Computed values

r2SCAN+rVV10 predicts that CoCsO2 [P4/nmm] (remark: not the ground state; doubtful: it relaxed to a cell whose proportions differ from the given one's by over 8%) has a unit cell volume (8 atoms) of 135.1 Å³ and a volume per atom of 16.89 Å³.

r2SCAN predicts that Ga2Nb11O18 [P-1] has a unit cell volume (62 atoms) of 806.6 Å³ and a volume per atom of 13.01 Å³.

PBEsol gives Mo [Fddd] a unit cell volume of 124.7 Å³ and a number of atoms in the cell of 8.

PBEsol predicts that Si2Te3S [C2] has a unit cell volume (12 atoms) of 358.5 Å³.

PBEsol predicts that LiNaTeO4 [I-4] has a unit cell volume (14 atoms) of 229.2 Å³.

PBEsol gives Ga3Hg3SbAs2Te3 [Cm] (remark: doubtful: it relaxed to a cell whose proportions differ from the given one's by over 8%) a unit cell volume (Z = 2) of 698.8 Å³.

MACE-MPA-0 (machine-learned potential) predicts that Pd2HfAl [P4/mmm] has a unit cell volume (Z = 1) of 65.22 Å³.

PBE gives MoCr2O9 [P-3m1] a unit cell volume (Z = 1) of 149.6 Å³.